HSE06 gives MoSb2 (space group C2/m) a calculated bandgap energy of 0.00 eV.

HSE12 predicts that AlOsCl6 (space group R-3m, rhombohedral) (remark: not the ground state) has a calculated bandgap energy of 1.41 eV.

HSE06 gives Cd8S7O (space group P3m1) a calculated bandgap energy of 1.77 eV.

r2SCAN gives Ga2AuSc3 (space group P4/mmm, tetragonal) a calculated bandgap energy of 0.00 eV.

HSE06 predicts that UY3Na3S8 (space group R-3m, rhombohedral) has a calculated bandgap energy of 2.72 eV.

PBEsol gives TiGeO4 (space group Cmmm, orthorhombic) (at the lattice parameters of SnGeO4) a calculated bandgap energy of 0.86 eV.

r2SCAN gives AuBa (space group Cmcm, orthorhombic) a calculated bandgap energy of 0.00 eV.

r2SCAN predicts that ZnAg6La2 (space group P-3m1, trigonal) has a calculated bandgap energy of 0.00 eV.